Task: estimate the r²SCAN+U result for Cr(SeO<sub>3</sub>)F in P-1, #2.
Answer: net moment 0.00 μB per atom

Task: estimate the r2SCAN meta-GGA result for ScTi<sub>3</sub> in P6<sub>3</sub>/mmc, #194 (remark: the magnetic order is undecided).
Answer: net moment 0.01 μB per atom

Task: estimate the DFT (PBEsol) result for TaMoIr2Co4 in Cmmm.
Answer: net moment 0.02 μB per atom

Q: What does LDA+U give for C<sub>8</sub>H<sub>24</sub>N<sub>6</sub>NiO<sub>4</sub> in P-1, #2?
A: The net moment is 0.05 μB per atom.

Q: What does r2SCAN meta-GGA give for AlRuO<sub>4</sub> in P-42<sub>1</sub>m, #113?
A: The net moment is 0.00 μB per atom.

Q: What does r²SCAN+D3(BJ) give for VS<sub>2</sub> in P6<sub>3</sub>/mmc, #194 (on the lattice of NbS2)?
A: The net moment is 0.33 μB per atom.

Task: estimate the r2SCAN meta-GGA result for Pd14AgAl in Amm2.
Answer: net moment 0.21 μB per atom

Task: estimate the DFT (PBEsol) result for Fe4PtPd in F-43m (spins up-up-down-down).
Answer: net moment 0.00 μB per atom

Q: What does r2SCAN meta-GGA give for Sc<sub>2</sub>MnSi<sub>3</sub> in P6<sub>3</sub>/mmc, #194?
A: The net moment is 0.11 μB per atom.

Task: estimate the r2SCAN meta-GGA result for Zr4GeTa2O14 in C2/c.
Answer: net moment 0.00 μB per atom

Q: What does r2SCAN meta-GGA give for Mg<sub>3</sub>Ni<sub>20</sub>As<sub>6</sub> in Fm-3m, #225?
A: The net moment is 0.00 μB per atom.

Task: estimate the r2SCAN meta-GGA result for NbNi<sub>12</sub>Ga<sub>3</sub> in P4/mmm, #123.
Answer: net moment 0.11 μB per atom